DFT results

| Compound | Symmetry | System | Functional | Remark | Electron effective mass [electron masses] |
|---|---|---|---|---|---|
| monosilane | I4̄3m | at 1 GPa | r²SCAN+D3(BJ) | - | 0.83 |
| SnGe₆Se₃Te₄ | R3m | - | SCAN+rVV10 | - | 0.26 |
| BeZnS₂ | Cm | - | DFT-LDA | doubtful | 0.40 |
| Mg2PI | R3m | - | DFT (PBEsol) | - | 0.38 |
| Rb2AuF | R-3m | - | r2SCAN meta-GGA | - | 0.46 |
| BaGe(BO₃)₂ | R3̄ | - | r2SCAN meta-GGA | - | 1.20 |
| In₂CN₂O₂ | P6₃/mmc | - | WC | - | 0.43 |
| wolframite-type magnesium molybdate | - | - | r²SCAN+rVV10 | - | 1.80 |
| Tl₂Ag₂HfTe₄ | C2/m | - | r²SCAN+rVV10 | - | 0.35 |
| RbNa₂PbF₈ | P2/m | - | r2SCAN meta-GGA | - | 37.00 |
| C₁₀H₈FNO₄ | P1̄ | - | r²SCAN+rVV10 | - | 8.50 |
| antifluorite lithium sulphide | Fm3̄m | - | r2SCAN meta-GGA | - | 0.40 |
| MgV2O4 | P1 | - | r²SCAN+U | - | 8.90 |
| Na₂SrUTe₄ | I4̄m2 | - | r²SCAN+rVV10 | - | 4.70 |
| Sr₂AuAs | R3m | - | mTASK | - | 0.51 |
| Rb₂AgBr₃Cl | Amm2 | - | r²SCAN+rVV10 | - | 2.90 |